Simulation summary

Q: What does DFT (r2SCAN) give for La2RhPd4Sb3 (space group P-4m2)?
A: The optical absorption per unit volume of a small spherical particle in water between 400 and 700 nm is 20 μm²/μm³ and the optical absorption per unit volume of a small spherical particle in water between 700 and 1350 nm is 7.3 μm²/μm³.

Q: What does DFT (r2SCAN) give for Ru5ZnSi4 (space group P4/mmm)?
A: The optical absorption per unit volume of a small spherical particle in water between 400 and 700 nm is 13 μm²/μm³ and the optical absorption per unit volume of a small spherical particle in water between 700 and 1350 nm is 9.6 μm²/μm³.

Task: estimate the DFT (r2SCAN) result for HfIrPtZn (space group I-4m2).
Answer: optical absorption per unit volume of a small spherical particle in water between 400 and 700 nm 13 μm²/μm³ and optical absorption per unit volume of a small spherical particle in water between 700 and 1350 nm 3.2 μm²/μm³

Task: estimate the DFT (r2SCAN) result for V4Al41 (space group F-43m).
Answer: optical absorption per unit volume of a small spherical particle in water between 400 and 700 nm 6.7 μm²/μm³ and optical absorption per unit volume of a small spherical particle in water between 700 and 1350 nm 2.1 μm²/μm³